Simulation summary

compound & space group & case & functional & remark & result \\
\hline
Na5InO4 & Pmmn & - & DFT (r2SCAN) & - & number of electrons in occupied 5s states per In atom 0.8; barycentre of the filled part of the In 5s band referenced to the valence band edge E$_v$ -5.17 eV; number of electrons in occupied 5p states per In atom 0.9; barycentre of the filled part of the In 5p band referenced to the valence band edge E$_v$ -1.69 eV; number of electrons in occupied 2p states per O atom 5.2; barycentre of the filled part of the O 2p band referenced to the valence band edge E$_v$ -0.75 eV \\
wurtzite gallium nitride & P6$_3$mc & Sn-on-Ga substitution (Sn$_{\mathrm{Ga}}$), in the growth that favours it most & r2SCAN with HSE06 band edges & further charges may be stable & E$_{form}$ at the VBM (q = +1) -0.29 eV; E$_{form}$ at the VBM (q = 0) 2.88 eV \\
BiKSe$_2$ & P4/mbm & - & DFT (PBEsol) & - & minimum optical phonon frequency ω$_{min}$ at the Γ point (imaginary modes negative) -63.28 cm-1 \\
YGaAl2N4 & Pmm2 & +3.6% uniaxial strain along [010] & optPBE-vdW & without LO-TO splitting & highest optical phonon frequency at Γ 685 cm-1 \\
Zr$_5$Sb$_3$S & P6$_3$/mcm & at 600 K & DFT (r2SCAN) & - & median free path ℓ of the phonons that carry heat 6.9 nm; thermal-conductivity-weighted median phonon group velocity 2.2 km s⁻¹; median lifetime of heat-carrying phonons 3.3 ps \\
CuRhLaCa & Amm2 & - & DFT (r2SCAN) & - & mean atoms-in-molecules (AIM) basin volume for Ca 15.1 Å3; mean atoms-in-molecules (AIM) basin volume for La 25.3 Å3; mean atoms-in-molecules (AIM) basin volume for Rh 30.7 Å3; mean atoms-in-molecules (AIM) basin volume for Cu 24.3 Å3 \\
(NH4)2C4O4 & C2/m & - & hybrid DFT (HSE06) & - & theoretical electronic band gap 4.37 eV \\
AlVTi & P6$_3$/mmc & - & DFT (r2SCAN) & - & electric field gradient V$_{zz}$ at Ti -0.90 ×10²¹ V/m²; Ti-site field-gradient asymmetry parameter 0.00; magnitude of the Ti quadrupole coupling constant 5.38 MHz; highest Ti NQR frequency 1.15 MHz; electric field gradient V$_{zz}$ at V 4.85 ×10²¹ V/m²; V-site field-gradient asymmetry parameter 0.00 \\
AgIrCa$_2$N & P4/mmm & - & DFT (r2SCAN) & - & R at λ = 450 nm 52 %; R at λ = 550 nm 51 %; R at λ = 633 nm 53 %; R at λ = 650 nm 53 % \\
Cr$_2$Ta$_3$ & I4/mmm & - & hybrid DFT (HSE06) & - & theoretical electronic band gap 0.00 eV \\
Ru$_2$SrGe$_2$B & P4/mmm & - & DFT (r2SCAN) & - & ρ × λ (worst axis) 19.8 ×10⁻¹⁶ Ω m² \\
NaSH·H2O & C2/m & - & r2SCAN+rVV10 & - & effective mass of electrons 0.45 m0 \\
NbBiBa$_2$O$_6$ & R$\bar{3}$ & - & r2SCAN shifted to the HSE06 gap with spin–orbit coupling & - & n(E ⊥ c) at 589 nm 2.43; n (E ∥ c, λ = 589 nm) 2.42 \\
LiN$_2$H$_6$Br & C2/c & - & r2SCAN+rVV10 & - & E$_{hull}$ 6 meV per atom; cohesive energy (E$_{coh}$) 3.33 eV/atom; volumetric mass density 1.75 g cm⁻³ \\
CsAcSnS3 & P21/m & - & r2SCAN+rVV10 & - & electric field gradient V$_{zz}$ at Sn -14.4 ×10²¹ V/m²; Sn-site field-gradient asymmetry parameter 0.04 \\
Pt$_8$LaCa$_3$ & Cm & Sr-on-Ca substitution (Sr$_{\mathrm{Ca}}$) (next to 4 Ca and 12 Pt), 1 in 9 & DFT (r2SCAN) & - & a-axis lattice constant 9.441 Å; b-axis length 5.452 Å; unit-cell parameter c 9.448 Å; mean dopant–neighbour distance over the 16 closest atoms 3.246 Å; per-atom volume change ΔV/V$_0$ 0.555 % \\
I4/mmm In(101) on P4/nmm LaSF(101), fit 3 & - & - & r2SCAN+rVV10 & - & shortest film–substrate distance 2.60 Å; interface dipole Δ -0.321 eV \\
Al$_4$Au$_2$LaSi & P4/nmm & - & DFT (r2SCAN) & - & R at λ = 450 nm 48 %; R at λ = 550 nm 50 %; R at λ = 633 nm 49 %; R at λ = 650 nm 49 % \\
AgHfVO5 & C2/c & electrons & HSE06 with spin–orbit coupling & - & (PF/τ)_max (300 K) 10 ×10¹⁰ W/(m K² s); (PF/τ)_max (600 K) 19 ×10¹⁰ W/(m K² s); (PF/τ)_max (900 K) 21 ×10¹⁰ W/(m K² s) \\
monoclinic benzene (C$_6$H$_6$) & - & +3% biaxial strain in the (001) plane, other dimensions held & PBEsol+D3(BJ) & doubtful & hole effective mass (harmonic mean over directions) 3.110 m0 \\
Al$_2$Pd$_2$Sc & C2/m & - & DFT (r2SCAN) & - & ε$_2$ at 0.5 eV excluding the intraband (Drude) term 31; ε$_2$ at 0.75 eV excluding the intraband (Drude) term 28; ε$_2$ at 1 eV excluding the intraband (Drude) term 27; ε$_2$ at 1.25 eV excluding the intraband (Drude) term 22; ε$_2$ at 1.5 eV excluding the intraband (Drude) term 22; ε$_2$ at 2 eV excluding the intraband (Drude) term 18 \\
Y$_6$GeAs$_2$Te$_3$ & C2/m & - & r2SCAN+rVV10 & - & average partial charge on yttrium by Bader partitioning 1.74 e; average partial charge on germanium by Bader partitioning -2.17 e; average partial charge on arsenic by Bader partitioning -1.97 e; average partial charge on tellurium by Bader partitioning -1.43 e \\
ilmenite-type zinc metastannate(0001) surface & R$\bar{3}$ & - & r2SCAN+rVV10 & - & surface IP 7.07 eV \\
AgPtBa$_2$N & P4/mmm & - & r2SCAN+rVV10 & - & electric field gradient V$_{zz}$ at N -0.51 ×10²¹ V/m²; N-site field-gradient asymmetry parameter 0.00; magnitude of the N quadrupole coupling constant 0.250 MHz; highest N NQR frequency 0.187 MHz \\